* BaLa2ZnO5 (No. 140), holes: r2SCAN with spin–orbit coupling Seebeck coefficient α for a doping density of 1e+18/cm³ at 600 K 686 uV/K, Seebeck coefficient α for a doping density of 1e+19/cm³ at 600 K 489 uV/K, Seebeck coefficient α for a doping density of 1e+20/cm³ at 600 K 297 uV/K, Seebeck coefficient α for a doping density of 1e+21/cm³ at 600 K 133 uV/K
* wurtzite AlSb: HSE06+D3 calculated direct band gap 1.71 eV, mass per unit volume 4.39 g/cc [expt.: AlSb (zincblende, F-43m): smallest direct gap 2.3 eV (295 K, critical point E0, electroreflectance), density 4.23 g/cm³]